Calculated properties

VPt in P4/mmm, tetragonal was studied in PBEsol+DMFT, where its long-time d-shell moment in the paramagnet (maximum over sites) equals 0.320 μ_B, its largest instantaneous d-shell magnetic moment equals 1.929 μ_B and its effective mass enhancement equals 1.377.